Calculated properties

| compound | space group | functional | result |
|---|---|---|---|
| Ni3C | R-3c | SevenNet-0 (machine-learned potential) | unit cell volume (hexagonal axes, Z = 6) 236.4 Å³; volume per atom 9.849 Å³ |
| ordered HgI0.5Cl0.5 | P3m1 | r²SCAN+rVV10 | unit-cell volume 128.5 Å³; number of atoms in the cell 4; volume per atom 32.12 Å³ |
| HfSn2S4Se2 | C2/m | r²SCAN+D3(BJ) | volume of the conventional unit cell 432.3 Å³; number of atoms in the cell 18 |
| ZnRhSi2 | P4/nmm | DFT (r2SCAN) | cell volume 116.1 Å³; number of atoms in the cell 8 |
| AgAlTe2 | Amm2 | r²SCAN+D3(BJ)-ATM | volume of the conventional unit cell 219.1 Å³; number of atoms in the cell 8; volume per atom 27.38 Å³ |
| YClF2 | Cmcm | DFT (r2SCAN) | unit cell volume 251.8 Å³; number of atoms in the cell 16 |
| TiPd12Bi3 | P4/mmm | DFT (r2SCAN) | volume of the conventional unit cell (16 atoms) 266.1 Å³ |
| RaBaSrSe3 | C2/m | hybrid DFT (HSE06) | unit cell volume (Z = 4) 856.1 Å³ |